First-principles data

Stillinger-Weber (force field) run on Hg3SSe2 [#156], under an applied pressure of 4 GPa finished: lowest zone-center optical phonon frequency (negative if imaginary) = 22.92 cm^-1
r2SCAN meta-GGA run on Na3TbEr2S6 [C2/m] finished: electron occupation of the 5d subshell per terbium atom = 1.8, electron occupation of the 5d subshell per erbium atom = 1.8, electron occupation of the 3p subshell per sulfur atom = 4.9, normalized first moment of the occupied S 3p projected density of states about the VBM = -1.58 eV
r2SCAN meta-GGA run on RuAl2 [#70], (001) plane strained biaxially by -3%, remaining dimensions unchanged (remark: without LO-TO splitting) finished: highest-frequency Γ mode without LO–TO splitting = 505 cm^-1
r2SCAN with HSE06 band edges run on Ga4As3P [#215], As_Ga (remark: further charges may be stable) finished: emission linewidth at 300 K for electron capture by the +1 charge state = 0.24 eV
r2SCAN meta-GGA run on ZrTi2Si [#63] finished: magnetization M = 0.0 μ_B/atom
BLYP run on RhCu [P4mm] finished: theoretical energy gap = 0.0 eV
r2SCAN meta-GGA run on LaMg6Ge2 [#123] (remark: metallic, and in good metals electrons carry most of the heat) finished: B/G = 1.46, longitudinal acoustic velocity = 5.32 km/s, shear sound velocity = 3.18 km/s, average sound velocity = 3.52 km/s, θ_D = 372 K, κ_ph,min = 0.82 W/(m·K)
r2SCAN meta-GGA run on CaGe2F6 [#15] (remark: without LO-TO splitting) finished: highest-frequency Γ mode without LO–TO splitting = 586 cm^-1